First-principles data

| compound | space group | case | method | result |
|---|---|---|---|---|
| ordered Mg0.5Cd0.5Te | Amm2 | T = 300 K | r2SCAN+rVV10 | lattice thermal conductivity 2.3 W/(m K); monoisotopic lattice thermal conductivity 2.4 W/(m K); lattice thermal conductivity at a crystallite size of 100 nm 1.4 W/(m K); phononic thermal diffusivity 2.0 mm²/s; isochoric heat capacity per unit volume 1.17 MJ/(m³ K); heat-capacity-weighted anharmonic phonon linewidth as a percentage of frequency 2.0 |
| Mg6 Mn1 S8 | Fm-3m | T = 300 K | r2SCAN | lattice thermal conductivity 6.0 W/(m K); monoisotopic lattice thermal conductivity 6.2 W/(m K); lattice thermal conductivity at a crystallite size of 100 nm 4.3 W/(m K); phononic thermal diffusivity 3.0 mm²/s; isochoric heat capacity per unit volume 2.02 MJ/(m³ K); heat-capacity-weighted anharmonic phonon linewidth as a percentage of frequency 1.3 |
| Cu1 F6 Ge1 | P-1 | T = 300 K | r2SCAN | lattice thermal conductivity 5.1 W/(m K); monoisotopic lattice thermal conductivity 5.1 W/(m K); lattice thermal conductivity at a crystallite size of 100 nm 4.2 W/(m K); phononic thermal diffusivity 1.8 mm²/s; isochoric heat capacity per unit volume 2.86 MJ/(m³ K); heat-capacity-weighted anharmonic phonon linewidth as a percentage of frequency 2.8 |
| Ag2 O12 P4 Sr1 | P4/nbm | T = 600 K | r2SCAN | lattice contribution to the thermal conductivity parallel to a 1.1 W/(m K); phonon thermal conductivity along b 1.1 W/(m K); lattice thermal conductivity κl in the c direction 1.0 W/(m K) |